Q: What does DFT (PBE) give for SrPt₂Al [Cmcm, No. 63]?
A: The crystallographic density Dx is 9.70 g/cm3, the crystal binding energy relative to isolated atoms is 4.89 eV/atom and the DOS(EF) is 0.41 per eV per atom.